Calculated properties

Crystal  Functional  Result
calcium (100) [Fm-3m]/platinum monogermanide (001) [Pnma]  r²SCAN+rVV10  work of interfacial separation 2.88 J/m²; minimum interfacial distance 2.83 Å; work function difference (Ca minus PtGe) -1.90 eV
iridium (111) [Fm-3m]/ruthenium (0001) [P6_3/mmc]  r²SCAN+rVV10  work of interfacial separation 6.30 J/m²; minimum interfacial distance 2.66 Å; work function difference (Ir minus Ru) 0.502 eV
dinickel silicide (001) [Pnma]/V3B2 (110) [P4/mbm]  r²SCAN+rVV10  work of interfacial separation 4.99 J/m²; minimum interfacial distance 2.32 Å; work function difference (Ni2Si minus V3B2) -0.199 eV
magnesium fluoride (110) [P4_2/mnm]/strontium germanate (10-1) [C2/c]  r²SCAN+rVV10  work of interfacial separation 0.76 J/m²; minimum interfacial distance 1.96 Å; dipole-induced potential shift at the interface 0.65 eV